Calculated properties

NiAs-type MgSe (P63/mmc); DD-r²SCANH with spin-orbit coupling; calculated band gap: 3.93 eV [experimental value: MgSe (zinc blende, F-43m): band gap 4.05 eV (300 K)]
Ru3ZnSi2 (P4/mmm); HSE; calculated band gap: 0.00 eV
YCuO<sub>2</sub> (P2/c, monoclinic); r²SCAN; calculated band gap: 1.82 eV [experimental value: YCuO2 (phase not stated): optical gap 3.5 eV]
Al<sub>2</sub>GeS (I-42d, tetragonal); HSE; calculated band gap: 1.77 eV